Calculated properties

r²SCAN run on PdAu3Ga3 in C2/m finished: ħω_p (intraband, unscreened) = 4.20 eV, minimum Drude plasma frequency over polarization directions = 3.94 eV, first (lowest) plasmon energy = 12.07 eV, plasmonic quality factor −ε_1/ε_2 at 633 nm = 0.45, solar absorptance of an opaque sample = 34 %, T_lum (film thickness 10 nm) = 20 %
r²SCAN+U run on monoclinic InGaV2O6 in C2/m, monoclinic finished: ρ = 5.57 g/cm^3, ΔE vs. competing phases = 29 meV per atom